According to r2SCAN, MgMnPd6 (I4mm) has a μ_Mn of 4.20 μ_B.